Calculated properties

Q: What does r²SCAN+DMFT at 600 K with no U on the anions, paramagnetic, at long wavelengths give for Li4Ni3Sn3Sb2O16 [Cm, no. 8]?
A: The long-wave refractive index by DMFT is 2.019.

Task: estimate the r²SCAN+DMFT at 600 K with no U on the anions, paramagnetic, at long wavelengths result for ZnVO(SeO3)2 [P21/c, no. 14].
Answer: long-wave refractive index by DMFT 2.012